| Formula | Symmetry | Functional | Result |
|---|---|---|---|
| monoclinic Ni₃O₈Zn₂ | #12 | r²SCAN+U | volume of the unit cell (26 atoms) 251.9 Å³ |
| orthorhombic Hf₂N₃Nb | #71 | r²SCAN | volume of the unit cell (Z = 2) 136.1 Å³ |